We ran PET-MAD-S 1.6 (machine-learned potential) on Al₂Sc₃N₅ (Immm, orthorhombic) and found that its unit cell volume (20 atoms) is 201.9 Å³. We ran PET-OMAD-S (machine-learned potential) on Al₂RuCa (P4/mmm, tetragonal) and found that its unit cell volume is 71.02 Å³, its number of atoms in the cell is 4 and its volume per atom is 17.75 Å³. When TiTl₂LiCl₆ (C2/m, monoclinic) is calculated with r2SCAN+U+rVV10, the unit cell volume is 486.6 Å³ and the number of atoms in the cell is 20. We ran r2SCAN on LaDySi (Pnma) and found that its volume of the unit cell (Z = 4) is 334.2 Å³. We ran PBEsol on Al₃PdNiNd (P6₃/mmc, hexagonal) and found that its cell volume (12 atoms) is 202.6 Å³. We ran PET-MAD-S 1.6 (machine-learned potential) on SnCuSc (P6₃mc, hexagonal) and found that its volume of the conventional unit cell is 113.9 Å³ and its number of atoms in the cell is 6. We ran WC on Sn₂Ni₂ScLa (P3̄m1, trigonal) and found that its unit-cell volume is 122.1 Å³, its number of atoms in the cell is 6 and its volume per atom is 20.35 Å³. When K3NbS4 (I-43m) is calculated with r2SCAN+D3, the unit cell volume (Z = 2) is 449.8 Å³. We ran AM05 on PbGeSO₆ (P312, trigonal) and found that its unit-cell volume (Z = 1) is 108.6 Å³. When TaNa₃Te₄ (P4̄3m, cubic) is calculated with r2SCAN+rVV10, the conventional cell volume is 416.4 Å³ and the number of formula units Z is 1. When TlBr2Cl (Pnna) is calculated with r2SCAN+rVV10, the volume of the conventional unit cell is 477.3 Å³, the number of formula units Z is 4 and the volume per atom is 29.83 Å³. When CrMoN2 (Cm) is calculated with PBEsol, the unit cell volume (Z = 2) is 82.44 Å³ and the volume per atom is 10.30 Å³.